First-principles data

Task: estimate the MACE-MPA-0 (machine-learned potential) result for tetragonal CuUPO (#129).
Answer: cell volume 117.8 Å³ and number of formula units Z 2

Q: What does MACE-MPA-0 (machine-learned potential) give for monoclinic Pt₃IrGe₂Si₂ (#6)?
A: The cell volume is 126.2 Å³, the number of atoms in the cell is 8 and the volume per atom is 15.78 Å³.

Q: What does DFT-LDA give for monoclinic Sn₂SrTe₃ (#12)?
A: The cell volume is 387.6 Å³ and the number of atoms in the cell is 12.

Task: estimate the PET-OMAD-S (machine-learned potential) result for Sc4CSeS2 (Cmmm).
Answer: cell volume 263.9 Å³ and number of formula units Z 2

Q: What does r²SCAN give for orthorhombic CuNi₂ (#63)?
A: The cell volume (Z = 4) is 129.4 Å³.

Task: estimate the GGA-PBEsol result for tetragonal CoCu₂Nb (#123).
Answer: cell volume (Z = 1) 50.59 Å³

Q: What does r²SCAN give for monoclinic Ru₂Sr₆LiO₁₂ (#12)?
A: The cell volume (42 atoms) is 571.2 Å³ and the volume per atom is 13.60 Å³.

Task: estimate the r²SCAN result for GdV6Sn4 (R-3m).
Answer: cell volume (hexagonal axes, 33 atoms) 600.3 Å³

Q: What does SevenNet-0 (machine-learned potential) give for tetragonal GaNi₅As (#123)?
A: The cell volume (7 atoms) is 86.01 Å³.

Task: estimate the r2SCAN+U result for tetragonal HfPtMnO₆ (#102).
Answer: cell volume (Z = 2) 196.7 Å³

Q: What does r²SCAN give for hexagonal GaSc₄S₃ (#194)?
A: The cell volume is 297.0 Å³ and the number of atoms in the cell is 16.

Task: estimate the HSE result for LuIrCoIn (Imm2).
Answer: cell volume (8 atoms) 134.2 Å³ and volume per atom 16.77 Å³